compound, symmetry, case, method, result
Bi2MgSnO6, R3, -, r2SCAN shifted to the HSE06 gap, photon energy hν at the 1 per micron onset of direct absorption 4.48 eV; calculated absorption onset relative to the band gap 0.23 eV; photon energy hν at the 10 per micron onset of direct absorption 4.52 eV; direct optical absorption coefficient α at λ = 589 nm 0.00 per μm; ideal solar cell efficiency for a 0.5 μm thick absorber with direct absorption only 0.0 %
K2PdH6, Fm-3m, -, PET-OMAD-S (machine-learned potential), G_VRH 9.13 GPa; modulus of elasticity (Hill average) 23.08 GPa; C11 28.22 GPa; C12 10.34 GPa; C44 9.26 GPa; ν_VRH 0.264
La4GeSi, Pmmn, -, r²SCAN, mean Bader atomic volume of lanthanum 25.8 Å3; mean Bader atomic volume of germanium 34.9 Å3; mean Bader atomic volume of silicon 32.4 Å3
Sb2TeSe2, R3m, "point defect Se_i, growth conditions most conducive to defect formation", r2SCAN+rVV10 with HSE06 band edges, defect formation energy of the +2 charge state for EF at the valence band edge 1.77 eV; defect formation energy of the 0 charge state for EF at the valence band edge 1.53 eV; defect formation energy of the -2 charge state for EF at the valence band edge 3.63 eV
K2MgV2O7, P42/mnm, -, r²SCAN, 298 K rms displacement ⟨u_c²⟩^(1/2) of oxygen atoms 0.128 Å; u_rms of O perpendicular to c at 298 K 0.139 Å
C2H5N3NaO4PS, P-1, -, r2SCAN and r2SCAN+rVV10, highest polar LO phonon frequency 3594 cm-1
Sr4AgIn, P21/m, -, r²SCAN, ρλ along the worst axis 52.2 ×10⁻¹⁶ Ω m²
barium nitride hydride, R-3m, -, HSE06, calculated bandgap energy 1.98 eV
C14H26Cu2N4O10, P-1, -, r2SCAN+rVV10 shifted to the HSE06 gap, photon energy hν at the 1 per micron onset of direct absorption 4.45 eV; calculated absorption onset relative to the band gap 1.03 eV; photon energy hν at the 10 per micron onset of direct absorption 5.67 eV; direct optical absorption coefficient α at λ = 589 nm 0.00 per μm; ideal solar cell efficiency for a 0.5 μm thick absorber with direct absorption only 0.2 %
rhombohedral MoB2(01-12) grown on tetragonal LuVO4(100), -, -, r2SCAN+rVV10, minimum atom–atom distance between film and substrate 1.44 Å; interface dipole (ID) -0.59 eV
Ba4SnP, C2/c, Mössbauer hyperfine parameters of 119Sn, r²SCAN, Sn isomer shift relative to CaSnO3 or SnO2 1.95 mm/s; Mössbauer quadrupole splitting of tin -0.45 mm/s; main component Vzz of the EFG tensor at Sn 4.96 ×10²¹ V/m²; Sn-site field-gradient asymmetry parameter 0.77
AgVO3·H2O, Pnma, "point defect Sr_Ag, growth conditions most conducive to defect formation", r2SCAN+rVV10 with HSE06 band edges, defect formation energy of the +1 charge state for EF at the valence band edge -0.86 eV; defect formation energy of the 0 charge state for EF at the valence band edge 1.39 eV; defect formation energy of the -1 charge state for EF at the valence band edge 4.22 eV